Calculated properties

NiLaSi2 (space group Cmcm, orthorhombic) was studied in r2SCAN meta-GGA, where its lowest mode Grüneisen parameter among Γ-point phonons above 50 cm⁻¹ equals 1.06, its mode Grüneisen parameter of the highest-frequency zone-center phonon equals 1.99, its pressure coefficient dν/dP of the highest optical mode at Γ equals 6.34 cm⁻¹ per GPa, its highest zone-centre vibrational wavenumber excluding the longitudinal-optical (LO) shift equals 363 cm⁻¹, its pressure derivative of the highest Raman-active phonon frequency equals 6.34 cm⁻¹ per GPa and its bulk modulus from hydrostatic compression equals 114 GPa.